DFT results

| compound | symmetry | functional | remark | energy of mixing from LaSeCl and LaTeCl in the Pmmn structure [meV/atom] |
|---|---|---|---|---|
| orthorhombic La4Te3SeCl4 | Fmm2, orthorhombic | r2SCAN+D3(BJ) | doubtful: the cell and its end members may not have kept one structure | 12.48 |